First-principles data

At the r2SCAN+U level, CuMnV4O12 (space group C2) shows an other spins edge below the valence band top of 1.36 eV and an other spins edge above the conduction band bottom of 1.40 eV.

At the r²SCAN level, TlH2AsO4 (space group I-42d) shows an electrons per atom (filled shells, Tl 6s) of 1.9, a band centre from the valence band top (filled shells, Tl 6s) of -2.00 eV, an electrons per atom (filled shells, Tl 6p) of 0.5, a band centre from the valence band top (filled shells, Tl 6p) of -2.59 eV, an electrons per atom (filled shells, H 1s) of 0.4 and a band centre from the valence band top (filled shells, H 1s) of -6.81 eV.

At the r2SCAN + SOC level, holes in LaAs2 (lanthanum diarsenide) (space group P21/c) (remark: The undoped crystal's own electrons and holes change the coefficient by 10 μV/K or more up to 10¹⁸ per cm³ at 300 K, up to 10¹⁹ at 600 K and up to 10²⁰ at 900 K, and the second set's often at heavier doping and lower temperature too. Those values, of which some even have their sign reversed, hang on the gap, and on giving electrons and holes the same relaxation time. r2SCAN usually makes a gap too narrow. HSE06 gives these bands a gap of 0.37 eV) shows a Seebeck coefficient at 300 K (doping 1e+18 per cm³) of 466 μV/K, a Seebeck coefficient at 300 K (doping 1e+19 per cm³) of 284 μV/K, a Seebeck coefficient at 300 K (doping 1e+20 per cm³) of 116 μV/K and a Seebeck coefficient at 300 K (doping 1e+21 per cm³) of 47 μV/K.

According to r²SCAN, PRhTe (space group Pca21) has a volume of 18.7 Å³ per atom.

At the r2SCAN+D4 level, C10H9NO2 (space group P21) (2 GPa) shows a theoretical smallest direct gap of 3.065 eV.

According to r²SCAN, intermetallic VAl10 (space group Fd-3m) (300 K) (remark: metallic, and in good metals electrons carry most of the heat; the lattice part leaves out scattering by electrons, so may be too high) has a lattice thermal conductivity of 2.1 W/(m K), an isotopically pure lattice thermal conductivity of 2.1 W/(m K), a lattice thermal conductivity in 100 nm grains of 1.8 W/(m K), a lattice thermal diffusivity of 0.99 mm²/s, an isochoric heat capacity of 2.18 MJ/(m³ K) and a heat capacity weighted anharmonic linewidth percent of frequency of 2.3.

According to r²SCAN, Pb2SiS4 (lead thiosilicate) (space group P21/m) has a mean electron mass of 0.39 electron masses.

At the Stillinger-Weber (force field) level, cadmium mercury telluride (CdHgTe2) (space group R3m) shows a lowest optical phonon at the zone centre (negative if imaginary) of 29.46 cm⁻¹.

At the r²SCAN level, intermetallic ScSn2 (space group Cmmm) shows a plasma frequency of 4.38 eV, a rms Fermi velocity of 6.73 ×10⁵ m/s, a resistivity times mean free path of 18.5 ×10⁻¹⁶ Ω m², a lowest plasma frequency of 4.06 eV, a highest plasma frequency of 4.61 eV and a resistivity times mean free path along best axis of 17.3 ×10⁻¹⁶ Ω m².

At the r2SCAN+rVV10 level, Y8SiTe3S3 (space group R-3m) shows a unscreened plasma energy of free electrons of 2.24 eV, a least unscreened plasma energy over polarisations of 1.56 eV, a lowest plasmon of 16.24 eV, a sunlight absorbed by an opaque piece of 54 %, a daylight through a 10 nm film of 46 % and a width of hyperbolic range of 0.00 eV.

At the HSE06 level, TaAs (space group Immm) (on the lattice of TaSi) shows a density of states within about 0.2 eV of the Fermi level of 0.479 states/eV per atom and a mean Fermi velocity of 6.357 10⁵ m/s.

At the r2SCAN+rVV10 level, Y8Sb3PTe4 (space group R-3m) shows a band centre from the Fermi level (filled shells, P 3p) of -3.44 eV, an electrons per atom (filled shells, Te 5s) of 1.6, a band centre from the Fermi level (filled shells, Te 5s) of -12.56 eV, an electrons per atom (filled shells, Te 5p) of 4.6 and a band centre from the Fermi level (filled shells, Te 5p) of -4.21 eV.

At the HSE06 level, intermetallic Nb2V3Fe (space group R-3m) (+1.5% equibiaxial strain in (0001)) shows a lowest optical phonon at the zone centre (negative if imaginary) of 119.5 cm⁻¹.

At the r2SCAN+rVV10 level, Ti (0001)/t-HfO2 (100), coincidence cell 4 shows a shortest distance across of 1.98 Å and an interface dipole of 2.77 eV.

According to r²SCAN, CaSeO4 (space group Cmce) has a rms displacement at 298 K (Ca, a) of 0.089 Å, a rms displacement at 298 K (Ca, b) of 0.097 Å, a rms displacement at 298 K (Ca, c) of 0.081 Å, a rms displacement at 298 K (Se, a) of 0.082 Å, a rms displacement at 298 K (Se, b) of 0.083 Å and a rms displacement at 298 K (Se, c) of 0.069 Å.

According to r²SCAN, Li6Sr3Nb2O11 (space group Pmma) has an energy above hull of 0.0 meV/atom, a cohesive energy of 5.43 eV/atom and a density of 4.33 g/cm³.

According to r2SCAN+U, Ni3Mn2Sb(PO4)6 (space group P1) has a states at the Fermi level per eV per atom of its element (Ni 3d) of 0.084, a states at the Fermi level per eV per atom of its element (Mn 3d) of 0.065, a states at the Fermi level per eV per atom of its element (Sb 5s) of 0.00, a states at the Fermi level per eV per atom of its element (Sb 5p) of 0.001, a states at the Fermi level per eV per atom of its element (P 3p) of 0.002 and a states at the Fermi level per eV per atom of its element (O 2p) of 0.049.

At the r2SCAN+rVV10 with HSE06 band edges level, a Rh (001)/LaScO3 (100) stack shows an electron barrier of 2.64 eV.

According to LDA, C5H9Br4Hg2NO2 (space group P1) has a mean electron mass of 0.78 electron masses.

According to r2SCAN+rVV10, niobium molybdenum selenide (Nb2MoSe6) (space group C2/m) has a wavelength (dip in reflectance) of 420 nm and a reflectance (dip in reflectance) of 33 %.

At the HSE06 + SOC level, the In0.6875Al0.125Ga0.1875As0.5Sb0.5–In0.8125Al0.1875As0.875Sb0.125 heterointerface (substrate: GaSb(110)) shows an electron barrier from the first layer into the second of -0.309 eV, a hole barrier from the first layer into the second of 0.326 eV, a theoretical first layer's gap of 0.403 eV and a theoretical second layer's gap of 0.420 eV.

According to r2SCAN + SOC, electrons in potassium tin arsenide (KSnAs) (space group P63mc) (remark: The undoped crystal's own electrons and holes change the coefficient by 10 μV/K or more up to 10¹⁸ per cm³ at 900 K, and the second set's often at heavier doping and lower temperature too. Those values hang on the gap, and on giving electrons and holes the same relaxation time. r2SCAN usually makes a gap too narrow. HSE06 gives these bands a gap of 0.87 eV) has a Seebeck coefficient at 900 K (doping 1e+18 per cm³) of -476 μV/K, a Seebeck coefficient at 900 K (doping 1e+19 per cm³) of -402 μV/K, a Seebeck coefficient at 900 K (doping 1e+20 per cm³) of -250 μV/K and a Seebeck coefficient at 900 K (doping 1e+21 per cm³) of -113 μV/K.

At the r²SCAN level, lithium holmium bismuth sulfide (Li2HoBiS4) (space group P2/m) (remark: 4f levels left out) shows an energy above hull of 5 meV/atom, a density of 5.13 g/cm³ and a formation energy with spin-orbit coupling of -1.446 eV/atom.

According to r2SCAN+U, PbMnO3 (lead manganite) (space group C2/c) has a theoretical band gap of 1.38 eV.

At the PBEsol level, intermetallic ZrTi2V6 (space group C2/m) shows a volume of 14.6 Å³ per atom.

According to r2SCAN+rVV10, KH2PO2 (potassium hypophosphite) (space group C2/c) has a net moment of 0.00 μB per atom.

At the r²SCAN level, intermetallic ZrTiMo (space group Imma) (remark: metallic, and in good metals electrons carry most of the heat) shows a bulk over shear modulus of 3.99, a longitudinal sound speed of 5.25 km/s, a transverse sound speed of 2.28 km/s, a mean sound speed of 2.57 km/s, a Debye temperature of 290 K and a minimum lattice thermal conductivity of 0.78 W/(m K).

At the r2SCAN+U level, titanium vanadium oxide (Ti3VO8) (space group C222) shows a volume of 11.5 Å³ per atom.

At the r²SCAN level, lanthanum gadolinium aluminum oxide (La4Gd12Al16O47) (space group Pm) shows an energy above competing phases of 24 meV/atom.

According to r²SCAN, a (201) slab of strontium aluminum thorium oxide (SrAl2ThO6) (space group P4/mmm) has a surface energy of 1.66 J/m².

According to r²SCAN, cesium sodium chromium oxide (Cs3NaCr2O8) (space group P-3m1) has an isochoric specific heat at 298 K of 0.420 J/(g K).

At the r²SCAN level, FeTaP glass (atomic ratio Fe:Ta:P = 64:16:20) (remark: a learned potential made the glass) shows a density of 9.24 g/cm³.